Task: estimate the r²SCAN result for rhombohedral RbCa₂NpO₆ in R3, no. 146.
Answer: spacing of the two lowest CBs 0.87 eV, effective hole mass 8.4 m_0, effective hole mass for density of states calculations 6.1 m_0, effective valence band density of states (300 K) 3.7e+20 per cm³ and VB1–VB2 splitting 0.07 eV